DFT results

## FeMoO(PO4) (#62)
r2SCAN+U results
net magnetic moment: 0.12 μB/atom